Calculated properties

CaSc5Ag6 (Immm, #71) by r2SCAN -> distance to the convex hull 24 meV per atom, atomisation energy per atom 3.54 eV per atom, D(EF) 0.73 per eV per atom, γ_band 20.6 mJ/(mol K²), volumetric mass density 6.13 g cm⁻³
ScMgRh5P2 (P4/mmm, #123) by r2SCAN -> distance to the convex hull 79 meV per atom, atomisation energy per atom 5.24 eV per atom, D(EF) 0.67 per eV per atom, γ_band 14.22 mJ/(mol K²), volumetric mass density 8.14 g cm⁻³
Ir2WGa (P4/mmm, #123) by r2SCAN -> distance to the convex hull 10 meV per atom, atomisation energy per atom 6.66 eV per atom, D(EF) 0.33 per eV per atom, γ_band 3.08 mJ/(mol K²), volumetric mass density 18.46 g cm⁻³, ΔEf with SOC -0.372 eV per atom
Ca3Ni2Zn7 (R-3m, #166) by r2SCAN -> distance to the convex hull 55 meV per atom, atomisation energy per atom 2.41 eV per atom, D(EF) 0.54 per eV per atom, γ_band 15.2 mJ/(mol K²), volumetric mass density 5.51 g cm⁻³
PrCuSb2 (P4/nmm, #129) by r2SCAN (remark: 4f levels left out) -> distance to the convex hull 0.0 meV per atom, D(EF) 0.32 per eV per atom, γ_band 3.00 mJ/(mol K²), volumetric mass density 7.60 g cm⁻³, ΔEf with SOC -0.775 eV per atom
MnPaO5 (C2/c, #15) by r2SCAN -> distance to the convex hull 202 meV per atom, atomisation energy per atom 5.99 eV per atom, D(EF) 0.53 per eV per atom, γ_band 8.68 mJ/(mol K²), volumetric mass density 6.82 g cm⁻³, ΔEf with SOC -2.605 eV per atom
Li4Pu3HfS8 (R-3m, #166) by r2SCAN -> distance to the convex hull 56 meV per atom, atomisation energy per atom 4.72 eV per atom, D(EF) 0.50 per eV per atom, γ_band 18.7 mJ/(mol K²), volumetric mass density 6.03 g cm⁻³, ΔEf with SOC -1.829 eV per atom
Sc2FeGe2 (Pbam, #55) by r2SCAN -> distance to the convex hull 74 meV per atom, atomisation energy per atom 4.74 eV per atom, D(EF) 0.45 per eV per atom, γ_band 5.25 mJ/(mol K²), volumetric mass density 5.55 g cm⁻³
Sc2CuZn (P4/mmm, #123) by r2SCAN -> distance to the convex hull 10 meV per atom, atomisation energy per atom 3.68 eV per atom, D(EF) 0.65 per eV per atom, γ_band 6.12 mJ/(mol K²), volumetric mass density 5.13 g cm⁻³
Ca3In3Ga8 (Immm, #71) by r2SCAN -> distance to the convex hull 42 meV per atom, atomisation energy per atom 2.97 eV per atom, D(EF) 0.30 per eV per atom, γ_band 9.9 mJ/(mol K²), volumetric mass density 5.61 g cm⁻³
La4Co2Zn3 (P2/m, #10) by r2SCAN -> distance to the convex hull 60 meV per atom, atomisation energy per atom 3.47 eV per atom, D(EF) 0.72 per eV per atom, γ_band 15.30 mJ/(mol K²), volumetric mass density 6.81 g cm⁻³
AgZn3Ga4 (C2/m, #12) by r2SCAN -> distance to the convex hull 104 meV per atom, atomisation energy per atom 2.25 eV per atom, D(EF) 0.28 per eV per atom, γ_band 5.28 mJ/(mol K²), volumetric mass density 7.23 g cm⁻³